Calculated properties

According to DFT-r2SCAN, SnKPS4 (P2_1/c, No. 14) has a rms displacement along one axis at 0 K (K) of 0.078 Å, a rms displacement along one axis at 0 K (Sn) of 0.048 Å, a rms displacement along one axis at 0 K (P) of 0.052 Å and a rms displacement along one axis at 0 K (S) of 0.064 Å.
At the DFT-r2SCAN level, Nd2(HPO3)3·H2O (P2_1/c, No. 14) shows an elastic constant (C44) of 32.3 GPa, an elastic constant (C55) of 32.6 GPa, an elastic constant (C66) of 25.7 GPa, an elastic constant (C15) of 5.2 GPa, an elastic constant (C25) of -6.0 GPa and an elastic constant (C35) of -0.1 GPa.
At the HSE06+D3(BJ) level, Nb2PdS4Se2 (C2/m, No. 12) (-0.5% [010] uniaxial strain) shows a density of states within about 0.2 eV of the Fermi level of 0.132 states/eV per atom, an energy relative to the unstrained cell of 0.225 meV/atom and a uniaxial stress, positive in tension of -0.840 GPa.
At the DFT-r2SCAN level, Pt2Te3 (R-3m, No. 166) shows an electron phonon coupling lambda of 0.26, a three lowest branches share of lambda of 26 %, a superconducting temperature of 0.00 K, a superconducting temperature anisotropic of 0.00 K, a Sommerfeld coefficient with phonon enhancement of 4.1 mJ/(K² mol of formula units) and a states of both spins at Fermi level of 0.27 per eV per atom.
According to r²SCAN+U, V2ZrO6 (Pnma, No. 62) (remark: the magnetic order is undecided) has a largest atomic moment of 0.79 μB, a magnetisation of 0.25 T and a lead of parallel spins over the best other order of 0.0 meV per magnetic atom.
At the DFT-r2SCAN level, Nb2NiOsSn2 (I-42d) shows an energy above hull of 0.0 meV/atom, a cohesive energy of 5.66 eV/atom, a density of 9.82 g/cm³ and a formation energy with spin-orbit coupling of -0.298 eV/atom.
According to DFT-r2SCAN, Cd2CaRb2O4 (C2/m, No. 12) has a rms displacement at 298 K (Cd, a) of 0.112 Å, a rms displacement at 298 K (Cd, b) of 0.094 Å, a rms displacement at 298 K (Cd, c) of 0.108 Å, a rms displacement at 298 K (O, a) of 0.110 Å, a rms displacement at 298 K (O, b) of 0.100 Å and a rms displacement at 298 K (O, c) of 0.105 Å.
At the DFT-PBEsol level, Co4Ru3Al (Cm) shows a reflectance at 589 nm of 70.94 %, a refractive index at 589 nm of 3.273, an extinction coefficient at 589 nm of 5.176, a refractive index at 193 nm of 1.182 and an extinction coefficient at 193 nm of 2.100.
At the DFT-HSE06 level, CuAgF6 (P312, No. 149) (under +1.2% shear between [11-20] and [1-100]) (remark: without LO-TO splitting) shows a highest zone-center phonon frequency of 527 cm⁻¹.
At the DD-r²SCANH with spin-orbit coupling level, MgZnSi2P4 (I-4) shows an excess of the least direct gap over the band gap by DD-r2SCANH of 0.00 eV.
At the r²SCAN+rVV10 level, W3MoSe4S4 (P-6m2) shows a mean Bader basin volume (W) of 13.6 Å³, a mean Bader basin volume (Mo) of 12.7 Å³, a mean Bader basin volume (Se) of 23.1 Å³ and a mean Bader basin volume (S) of 21.5 Å³.
According to DFT-r2SCAN, Al5Ti3 (Cmmm, No. 65) has a mean Bader basin volume (Ti) of 12.7 Å³ and a mean Bader basin volume (Al) of 17.8 Å³.
According to DFT-r2SCAN, Ga2Sc4O (I4/mmm, No. 139) has a resistivity times mean free path along worst axis of 70.2 ×10⁻¹⁶ Ω m².
At the PBEsol+DMFT at 600 K with a fixed double counting level, Pd2RhCo2 (I4/mmm, No. 139) (double counting: fixed, kelvin: 600) shows a magnetic ions' share of the states at the poorer edge of the gap by DMFT, taken as 0 if there is no gap or a wide band sets it of 0.00 % and a mean lasting moment of the Co atoms by DMFT of 1.50 μB.
According to the study of a defect (r²SCAN, against HSE06's band edges), interstitial Ni in Hf7SiO16 (P1) has a defect's formation energy in mid-gap, under the growth that favours it of 1.91 eV and an interstitial's formation energy in mid-gap, from its element of 1.91 eV.
At the SevenNet-0 (machine-learned potential) level, Sn3V (I4/mmm, No. 139) shows a formation energy of 0.27 eV per atom.